When Y2Se5 (space group Cmcm) is calculated with r2SCAN+rVV10, the volume of the unit cell is 641.8 Å³ and the number of atoms in the cell is 28.
We ran optPBE-vdW on LaAgGa2In (space group F222, orthorhombic) and found that its unit cell volume is 452.1 Å³ and its number of formula units Z is 4.
When CaMgTl2Al (space group I-4m2, tetragonal) is calculated with MACE-MPA-0 (machine-learned potential), the unit-cell volume (10 atoms) is 267.9 Å³.
When BaCuP (space group P63/mmc, hexagonal) is calculated with r²SCAN, the unit cell volume is 140.0 Å³ and the number of formula units Z is 2.
When In4Ga4SeSTe6 (space group Pm) is calculated with PET-MAD-S 1.6 (machine-learned potential), the conventional cell volume (16 atoms) is 421.2 Å³ and the volume per atom is 26.33 Å³.
We ran r2SCAN+rVV10 on ArK2Te (space group Fm-3m, cubic) and found that its volume of the conventional unit cell is 562.6 Å³ and its number of atoms in the cell is 16.
We ran GGA-PBEsol on ordered LaTa2Si1.5Ge0.5C (space group I4mm, tetragonal) and found that its volume of the unit cell (24 atoms) is 417.3 Å³.
When Nb2Mo2CP3 (space group P3m1) is calculated with GGA-PBEsol, the volume of the conventional unit cell (Z = 1) is 109.6 Å³ and the volume per atom is 13.70 Å³.
When Ca2Hf2Ge2O (space group I4/mmm, tetragonal) is calculated with r²SCAN, the volume of the conventional unit cell is 293.3 Å³ and the number of formula units Z is 2.
When Pd5CuHg3 (space group C2/m, monoclinic) is calculated with r²SCAN, the conventional cell volume (36 atoms) is 586.8 Å³ and the volume per atom is 16.30 Å³.
We ran GGA-PBEsol on Zn2Cd2SeTe3 (space group C2, monoclinic) and found that its volume of the unit cell is 469.1 Å³ and its number of formula units Z is 2.
We ran r²SCAN on ordered Al0.25Ga0.75P0.5Sb0.5 (space group Pm, monoclinic) and found that its cell volume V is 194.2 Å³ and its number of atoms in the cell is 8.
When GaOF (space group P41212) is calculated with r²SCAN, the unit cell volume (Z = 4) is 133.8 Å³.
We ran r²SCAN on Cs2PbSnF6 (space group P4/mmm, tetragonal) and found that its unit cell volume is 219.0 Å³ and its number of atoms in the cell is 10.
We ran vdW-DF3-opt1 on MgTiH6 (space group R-3, rhombohedral) and found that its volume of the conventional unit cell (hexagonal axes) is 207.0 Å³ and its number of atoms in the cell is 24.
We ran r²SCAN on ordered Zr0.5Ti0.5N (space group P4/mmm, tetragonal) and found that its unit cell volume (4 atoms) is 43.69 Å³.
When Ga4Al2PBi5 (space group R3, rhombohedral) is calculated with PET-OMat-S (machine-learned potential), the conventional cell volume (hexagonal axes) is 1124 Å³ and the number of formula units Z is 3.
When CsLiO (space group P63/mmc, hexagonal) is calculated with SCAN, the volume of the unit cell (6 atoms) is 105.3 Å³.
When RaCaRh2H6 (space group Fm-3m, cubic) is calculated with r²SCAN, the conventional cell volume is 451.2 Å³ and the number of atoms in the cell is 40.
We ran r2SCAN+D3(BJ) on BiHAt2 (space group P63/mmc, hexagonal) and found that its unit cell volume (8 atoms) is 239.0 Å³ and its volume per atom is 29.88 Å³.
We ran PET-MAD-S 1.6 (machine-learned potential) on AgZr2 (space group I4/mmm) and found that its unit-cell volume is 128.4 Å³ and its number of formula units Z is 2.
We ran GGA-PBEsol on LiAgH2O2 (space group Pma2, orthorhombic) and found that its unit cell volume (Z = 2) is 110.6 Å³.
When TaMoC2 (space group P-3m1, trigonal) is calculated with GGA-PBEsol, the unit cell volume is 43.56 Å³ and the number of atoms in the cell is 4.
We ran MACE-MPA-0 (machine-learned potential) on Cd2GeSe4 (space group I-42m) and found that its volume of the conventional unit cell is 419.4 Å³ and its number of formula units Z is 2.